Calculated properties

[DFT-r2SCAN] BaSrMgZn in P4mm, No. 99: states at the Fermi level = 0.68 per eV per atom
[DFT-r2SCAN] Ag5PTe2S4 in Amm2: states at the Fermi level = 0.047 per eV per atom